Calculated properties

| Crystal | Space group | Theory | Mg–Rh nearest-neighbor distance [angstrom] | Rh–Bi nearest-neighbor distance [angstrom] | Mg–Ag nearest-neighbor distance [angstrom] |
|---|---|---|---|---|---|
| Mg5Rh2AgBi2 | P4/mbm | r²SCAN | 2.60 | 2.84 | 2.89 |